First-principles data

Calculations on Te<sub>Ga</sub> in orthorhombic GaTeCl (Pnnm, orthorhombic) (in the growth that favours it most) with r2SCAN+rVV10 with HSE06 band edges yield a formation energy (charge +1, Fermi level at VBM) of 0.85 eV, a formation energy (charge 0, Fermi level at VBM) of 2.02 eV, a formation energy (charge -1, Fermi level at VBM) of 3.76 eV, a formation energy (charge -2, Fermi level at VBM) of 5.71 eV and a formation energy (charge -3, Fermi level at VBM) of 8.37 eV.
With r2SCAN with HSE06 band edges, we obtain for interstitial Li in MgSO4 (Cmcm) (in the growth that favours it most) (remark: further charges may be stable) a formation energy (charge +1, Fermi level at VBM) of -2.87 eV.
With r2SCAN with HSE06 band edges, we obtain for N<sub>O</sub> in triclinic GaBi<sub>25</sub>O<sub>39</sub> (P1, triclinic) (site 1a at 0.32 0.53 0.42, in the growth that favours it most) a formation energy (charge +1, Fermi level at VBM) of 2.93 eV, a formation energy (charge 0, Fermi level at VBM) of 3.43 eV and a formation energy (charge -1, Fermi level at VBM) of 4.40 eV.
Calculations on Mg<sub>Al</sub> in wurtzite aluminum arsenide (in the growth that favours it most) with r2SCAN with HSE06 band edges yield a formation energy (charge 0, Fermi level at VBM) of 1.25 eV and a formation energy (charge -1, Fermi level at VBM) of 1.34 eV.